r2SCAN+rVV10 run on CuBi [Pmma] finished: basal spacing of the crystal = 8.02 Å, shortest interlayer contact = 3.96 Å